Within PET-OMAD-S (machine-learned potential), CrB-type WB is found to have a lowest ω_opt(Γ) (< 0 if imaginary) of 160.2 1/cm, a linear CTE α_avg (300 K) of 6.696 10⁻⁶/K, an average Grüneisen parameter at 300 K of 2.055, a Cp(300 K) of 38.34 J/(mol K) and a S(298.15 K) of 42.48 J/(mol K). In the lab, WB (I41/amd) shows a linear thermal expansion coefficient of 6.9 10⁻⁶/K (293 to 2478 K, approximate) and a heat capacity of 33.52 J/(mol K) (298.16 K). In the lab, WB (tetragonal, I41/amd) shows a standard entropy of 33.1 J/(mol K) (298 K).